rhombohedral Ta2Rh2Cu2Ni3Pt3 (R3m), (1+1) SL by DFT-PBEsol → average volume per atom 13.7 A^3/atom
K4Ti5(CN2)10 (C2/m), u: 5.0, double counting: fixed, bands: r2scan, kelvin: 600 by r2SCAN+DMFT at 600 K with U = 5 eV and a fixed double counting, paramagnetic → DMFT gap in the paramagnetic phase 0.0 eV, largest long-lived local moment of the paramagnet along a single axis from dynamical mean-field theory 0.51 μB
Ba7MgTa32O88 (P312) by hybrid DFT (HSE06) → theoretical band gap 4.98 eV
CsCl-type MgRh (Pm-3m), (110)-oriented surface, top layer MgRh, then MgRh by DFT (r2SCAN) → E_vac − E_F 4.32 eV
monoclinic C4H21NO6 (P2_1/m) by r2SCAN+D3(BJ) → density 1.223 g/cm³, average nearest-neighbor distance 1.029 Å, conventional unit cell angle β 103.3 °, shortest O nearest-neighbour distance 0.981 Å, maximum first-shell O–neighbour separation r_max 1.026 Å
monoclinic Ga3AlN4 (Pm), temperature: 600 K by DFT (r2SCAN) → κ_L 56 W/m·K, monoisotopic lattice thermal conductivity 58 W/m·K, κ_lat (grain size 100 nm) 22 W/m·K, lattice thermal diffusivity 17 mm²/s, isochoric heat capacity Cv 3.33 MJ/(m³ K), C_v-weighted anharmonic phonon linewidth as % of frequency 0.73
rhombohedral Sr6InCr(BO3)6 (R-3), temperature: 300 K by r2SCAN+U → phonon frequency below which 50% of the heat is carried for a grain size of 100 nm 61 cm⁻¹, phonon frequency below which 90% of the heat is carried for a grain size of 100 nm 158 cm⁻¹
monoclinic ZnInAlS4 (P2_1/m) by r2SCAN+rVV10 → density 3.73 g/cm³, energy relative to the most stable decomposition products 20 meV per atom, atomisation energy per atom 3.92 eV/atom
Eu3GaP3 (Cmce) by r2SCAN+rVV10 → shear elastic modulus 33.1 GPa, Young's modulus E 83.4 GPa, Poisson's ratio ν 0.26, density 6.05 g/cm³, bulk modulus 57.6 GPa, A_U 0.21
monoclinic Li4Sr3Ge2N6 (C2/m) by hybrid DFT (HSE06) → ε_inf 4.77, refractive index (RI) 2.19, double refraction 0.098, normal-incidence reflectance below the band gap 0.138, electronic polarizability α_e 25.7 Å³ per formula unit
Rh2O3(II)-type Al2O3, mobile holes (h⁺) by r2SCAN+SOC → Seebeck coefficient S at T = 300 K and doping concentration 1e+18 cm⁻³ 643 μV K⁻¹, Seebeck coefficient S at T = 300 K and doping concentration 1e+19 cm⁻³ 446 μV K⁻¹, Seebeck coefficient S at T = 300 K and doping concentration 1e+20 cm⁻³ 260 μV K⁻¹, Seebeck coefficient S at T = 300 K and doping concentration 1e+21 cm⁻³ 133 μV K⁻¹
monoclinic BaAlTaO5 (C2/c) by DFT (r2SCAN) (remark: elastically unstable) → C46 24.3 GPa
Mg2GaSbO6 (R3) by DFT (r2SCAN) → constant-volume specific heat (Cv, 298 K) 0.541 J/g·K
tetragonal TaTiZnGa (I-4m2) by DFT (LDA) → average volume per atom 14.8 A^3/atom
monoclinic K2Rh2USe6 (C2/m) by r2SCAN+rVV10 → hole mass along the b-axis 27 mₑ, hole effective mass m_h* at 18° from the (100) normal 44 mₑ
orthorhombic SrBiO2I (Cmcm), temperature: 600 K by DFT (r2SCAN) → lattice thermal conductivity along the a axis within a single 100 nm grain 1.5 W/m·K, κ_L along b in a single 100 nm grain 0.45 W/m·K, lattice thermal conductivity along the c axis within a single 100 nm grain 2.2 W/m·K
tetragonal Rh2CrGe (P4/mmm) by DFT (r2SCAN) → average volume per atom 13.8 A^3/atom
cubic Nb3Sb2Te5 (I-43m), fluorine incorporated on the tellurium sublattice, 12d site (0.25, 0.5, 0), growth conditions most favorable to the defect by r2SCAN with HSE06 band edges (remark: further charges may be stable) → formation energy in the 0 charge state with the Fermi level at the valence band maximum 2.19 eV, formation energy in the -1 charge state with the Fermi level at the valence band maximum 3.21 eV
tetragonal V2Pd5Rh (I4/mmm) by vdW-DF2 → formation energy per atom -0.17 eV/atom
ThNBr (P4/nmm) by r2SCAN+rVV10 → average volume per atom 21.2 A^3/atom
hexagonal BaMo3Te3 (P6_3/m) by r2SCAN+rVV10 → spectral width of the hyperbolic regime 0.21 eV, average imaginary part of the interband relative permittivity (800–2500 nm) 4.8
monoclinic RbCrS2 (C2/c) by DFT-PBEsol → average volume per atom 25.5 A^3/atom
cubic Ba2AlUO6 (Fm-3m) by hybrid DFT (HSE06) → theoretical E_g^dir 4.18 eV
hübnerite (MnWO4), gap: HSE06, wavelength: 193, thickness: 500 by r2SCAN with independent particles and HSE06's gap, where absorption reaches 1 per μm (remark: by direct transitions alone, 0.11 eV above the indirect gap) → photon energy at which the absorption coefficient reaches 1 μm⁻¹ 3.64 eV
hexagonal La2O3, aluminum incorporated on the lanthanum sublattice adjacent to the oxygen vacancy by hybrid DFT (HSE06) → spin magnetic moment in the +2 charge state 0 μB, spin magnetic moment in the +1 charge state 1 μB, spin magnetic moment in the 0 charge state 0 μB, spin magnetic moment in the -1 charge state 1 μB
fcc Ar (Fm-3m) by PET-OMAD-S+D3(BJ) (machine-learned potential) → average volume per atom 38.6 A^3/atom
trigonal BaSr8Ca3 (P-31m) by DFT (r2SCAN) → NN Sr–Ca separation 4.12 Å, NN Ba–Sr separation 4.25 Å
HfNiAl (P-62m) by DFT (r2SCAN) → Hf 5d PDOS at E_F (states/eV/Hf atom) 0.41, Ni 3d PDOS at E_F (states/eV/Ni atom) 0.24, Al 3p PDOS at E_F (states/eV/Al atom) 0.14
tetragonal Mg2SiSe4 (I-42m) by hybrid DFT (HSE06) → lowest ω_opt(Γ) (< 0 if imaginary) 63.11 cm⁻¹
MgMnCr4Se8 (F-43m) by DFT (r2SCAN) → shear elastic modulus 29.1 GPa, Young's modulus E 77.2 GPa, Poisson's ratio ν 0.32, density 5.00 g/cm³, bulk modulus 73.1 GPa, A_U 0.48
orthorhombic CaAuIn2 (Cmcm) by PBEsol+SOC → maximum phonon energy 23 meV
trigonal Cs2TcF6 (P-3m1), neutral fluorine self-interstitial, relative to the pure elements, supercell of 27 atoms by DFT (LDA) (remark: doubtful: it includes the strain energy of another functional's geometry) → formation energy -2.51 eV